First-principles data

r2SCAN run on YPt8 (space group I4/mmm) finished: Y 4d PDOS per atom integrated over occupied states = 2.2, centroid of the occupied Y 4d PDOS (E_F = 0) = -3.45 eV, Pt 5d PDOS per atom integrated over occupied states = 9.0, centroid of the occupied Pt 5d PDOS (E_F = 0) = -3.15 eV
r2SCAN run on IrMnCrSi (space group F4̄3m) finished: partial DOS of Cr 3d states at E_F per eV and Cr atom = 0.99, partial DOS of Mn 3d states at E_F per eV and Mn atom = 0.069, partial DOS of Ir 5d states at E_F per eV and Ir atom = 0.18, partial DOS of Si 3p states at E_F per eV and Si atom = 0.10
r2SCAN+rVV10 run on a-Ti₀.₅₃Nb₀.₃₇La₀.₁O₂.₁₃ (remark: a learned potential made the glass; this method failed its lab check; its conductivities tend to be low) finished: Allen–Feldman thermal conductivity κ_AF at 300 K = 0.904 W m⁻¹ K⁻¹, thermal diffusivity κ/(ρc) at 300 K = 0.378 mm²/s
r2SCAN run on MoAl₂Sr₃O₉ (space group P3̄m1) finished: size of the Mo NMR quadrupolar coupling C_Q = 0.203 MHz, max. NQR freq. (Mo) = 0.061 MHz
r2SCAN+rVV10 run on orthorhombic Mo₂C(010)/body-centered cubic W(110) junction, fit 2 finished: work per unit area to separate the interface into two free surfaces = 5.48 J/m^2, closest atomic contact across the interface = 2.11 Å, work function difference (Mo₂C minus W) = -0.521 eV
r2SCAN+U run on Co2P5O16 (space group P2/c) finished: saturation magnetisation μ_0M_s = 0.040 T
r2SCAN run on InNi₄Y₄ (space group C2/m) finished: unscreened plasma energy of the conduction electrons = 3.18 eV, lowest unscreened intraband plasma energy over electric-field directions = 2.44 eV, lowest bulk plasmon energy = 13.21 eV, localized surface plasmon resonance quality factor −ε_1/ε_2 at 633 nm = 0.29, α_s (opaque sample) = 38 %, T_vis of a 10 nm film = 26 %
r2SCAN+rVV10 shifted to the HSE06 gap run on C13H15NO5 (space group P-1) finished: n_∞ = 1.77, electronic part of the relative permittivity (ε_el) = 3.15, n at 589 nm = 1.85, long-wavelength birefringence = 0.451, birefringence at a wavelength of 589 nm = 0.581, Abbe number = 12
r2SCAN run on Rb₃VO₈C (space group Cm) finished: electron Fröhlich coupling constant = 15.0, Fröhlich polaron coupling constant for holes = 24.3, ⟨ħω_LO⟩ = 27 meV
r2SCAN+SOC run on SnGa₂I₆ (space group R3) finished: spin-orbit-induced spin splitting in the valence band = 0.00 meV, conduction band spin-splitting energy = 150 meV
r2SCAN run on Pd4Pt3Ag (space group C2/m) finished: abs(m_spin) on Pd (SOC) = 0.00 μB, abs(m_spin) on Pt (SOC) = 0.00 μB, total spin magnetic moment with spin-orbit coupling = 0.00 μB per formula unit
r2SCAN+rVV10 run on C₂₂H₁₈CuEr₂N₂O₁₈ (space group P1̄) finished: depth of the opposite-spin VBM below the overall VBM = 0.31 eV, E_CBM(opposite spin) − E_CBM = 0.54 eV
r2SCAN run on TaHf₂Ca₃N₆ (space group C2/m) finished: 44 component of the elastic stiffness tensor in Voigt notation = 159 GPa, 55 component of the elastic stiffness tensor in Voigt notation = 158 GPa, 66 component of the elastic stiffness tensor in Voigt notation = 136 GPa, 15 component of the elastic stiffness tensor in Voigt notation = 9.3 GPa, 25 component of the elastic stiffness tensor in Voigt notation = 2.1 GPa, 35 component of the elastic stiffness tensor in Voigt notation = 9.8 GPa
r2SCAN run on MnAg₂SiSe₄ (space group Pmn2₁) finished: E_f = -0.49 eV atom⁻¹
PET-OMat-S (machine-learned potential) run on In₅RuHf (space group P4/mmm) finished: elastic constant C44 = 39.01 GPa, Voigt-Reuss-Hill Poisson ratio ν_VRH = 0.343, longitudinal acoustic velocity (polycrystalline average) = 3.634 km/s, polycrystalline transverse sound velocity = 1.778 km/s, elastic-constant Debye temperature T_D = 211.8 K
PBEsol run on VPd6Au2 (space group C2/m) finished: net magnetic moment μ = 0.09 μB per atom